Computed values

TlCuHg2O4 in I4/m | rev-vdW-DF2 | calculated density: 8.92 g cm⁻³ | decomposition energy ΔEd (compound minus competing phases): 136 meV/atom